{"formula": "Cu2ZnSnS4", "sg": "Fmm2", "xc": "evGW0@r2SCAN", "calculated smallest direct gap [eV]": 0.646}